DFT results

Compound, Space group, Theory, Volume of the unit cell (16 atoms) [Å³]
YAlCl6, "C2, #5", MACE-MPA-0+D3(BJ) (machine-learned potential), 419.2